First-principles data

When orthorhombic HfNi2O4 (Cmmm) is calculated with r2SCAN+U, the volume of the conventional unit cell is 158.1 Å³ and the number of atoms in the cell is 14.
We ran r2SCAN+rVV10 on Hg9Cd9Zn2Te4S16 (P2) and found that its volume of the conventional unit cell (40 atoms) is 1050 Å³.
When YSc5Pd6 (Cmmm) is calculated with r²SCAN, the volume of the conventional unit cell (Z = 2) is 443.3 Å³.
When monoclinic Au3Mg2Rh (Pm) is calculated with r²SCAN, the volume of the conventional unit cell is 100.2 Å³ and the number of atoms in the cell is 6.
When monoclinic AlCuHgSe3 (Cm) is calculated with HSE, the volume of the conventional unit cell (12 atoms) is 290.6 Å³.
When monoclinic CaLa2Pt8Sr (C2/m) is calculated with HSE, the volume of the conventional unit cell is 547.2 Å³ and the number of formula units Z is 2.
We ran r2SCAN+U on RbUCl4 (C2/c) and found that its volume of the conventional unit cell is 774.2 Å³ and its number of formula units Z is 4.
We ran HSE on half-Heusler GeIrNb and found that its volume of the conventional unit cell (Z = 4) is 212.0 Å³ and its volume per atom is 17.67 Å³.
When orthorhombic LiMnO4V (Cmcm) is calculated with GGA-PBEsol (remark: not the ground state), the volume of the conventional unit cell (Z = 4) is 305.5 Å³.
When cubic Mg2Si (Fm-3m) is calculated with PET-OMAD-S (machine-learned potential), the volume of the conventional unit cell (12 atoms) is 252.7 Å³.
When Sn3CdTe4 (Cmmm) is calculated with r²SCAN, the volume of the conventional unit cell is 499.4 Å³, the number of formula units Z is 2 and the volume per atom is 31.21 Å³.
We ran r²SCAN on orthorhombic AsPd2 (Cmc21) and found that its volume of the conventional unit cell (Z = 8) is 375.6 Å³ and its volume per atom is 15.65 Å³.
We ran r²SCAN on tetragonal GaHgIr2 (P42/mmc) and found that its volume of the conventional unit cell (Z = 4) is 250.4 Å³ and its volume per atom is 15.65 Å³.
We ran GGA-PBEsol on tetragonal Au3Cu (P4/mmm) and found that its volume of the conventional unit cell is 62.42 Å³, its number of atoms in the cell is 4 and its volume per atom is 15.61 Å³.
We ran GGA-PBEsol on rhombohedral Ca4ClIP2 (R-3m) and found that its volume of the conventional unit cell (hexagonal axes) is 637.0 Å³ and its number of formula units Z is 3.
We ran r²SCAN on monoclinic AsNbP (P2/c) and found that its volume of the conventional unit cell (24 atoms) is 410.9 Å³ and its volume per atom is 17.12 Å³.
When alpha-Sn (Fd-3m) is calculated with r²SCAN, the volume of the conventional unit cell (8 atoms) is 283.1 Å³.
When triclinic O5SSeTl2 (P1) is calculated with r²SCAN, the volume of the conventional unit cell is 171.9 Å³ and the number of atoms in the cell is 9.
We ran GFN1-xTB (tight binding) on tetragonal Al2As3Ga (I-4m2) and found that its volume of the conventional unit cell is 269.2 Å³ and its number of atoms in the cell is 12.
We ran GGA-PBEsol on MoSi2-type Ni2Ta and found that its volume of the conventional unit cell (Z = 2) is 76.61 Å³.
We ran GFN1-xTB (tight binding) on orthorhombic GeSi2Sn (Fmm2) and found that its volume of the conventional unit cell is 415.0 Å³ and its number of formula units Z is 4.
When Zn6GaAl3O12 (Cm) is calculated with MACE-MPA-0 (machine-learned potential), the volume of the conventional unit cell is 487.9 Å³ and the number of formula units Z is 2.
We ran r²SCAN on tetragonal B3CuS8SiZn (P-4) and found that its volume of the conventional unit cell is 230.4 Å³ and its number of formula units Z is 1.
When YRu4Si6 (I-42m) is calculated with PET-OMat-S (machine-learned potential), the volume of the conventional unit cell (Z = 2) is 358.6 Å³ and the volume per atom is 16.30 Å³.
We ran r2SCAN+rVV10 on triclinic Ge4SSe3 (P-1) and found that its volume of the conventional unit cell is 366.8 Å³, its number of formula units Z is 2 and its volume per atom is 22.93 Å³.
We ran r²SCAN on orthorhombic Hf2NZr (Cmmm) and found that its volume of the conventional unit cell is 141.0 Å³, its number of atoms in the cell is 8 and its volume per atom is 17.63 Å³.
When tetragonal MgTaTi (P4/nmm) is calculated with MACE-MPA-0 (machine-learned potential), the volume of the conventional unit cell is 117.4 Å³, the number of atoms in the cell is 6 and the volume per atom is 19.57 Å³.
We ran r2SCAN+D3(BJ) on rhombohedral GaIn2Lu2N5 (R-3m) and found that its volume of the conventional unit cell (hexagonal axes, 30 atoms) is 364.1 Å³.
When tetragonal BIrNi2Zn (P4/mmm) is calculated with OFR2, the volume of the conventional unit cell is 58.08 Å³, the number of atoms in the cell is 5 and the volume per atom is 11.62 Å³.
When Hf4S5Te3 (P3m1) is calculated with r2SCAN+rVV10, the volume of the conventional unit cell is 306.4 Å³ and the number of formula units Z is 1.
When K2VS2O7 (P21212) is calculated with PBE+U, the volume of the conventional unit cell (24 atoms) is 396.2 Å³ and the volume per atom is 16.51 Å³.
When tetragonal O8ScSi2Ta (I-4) is calculated with PET-OMAD-S (machine-learned potential), the volume of the conventional unit cell (Z = 2) is 224.1 Å³.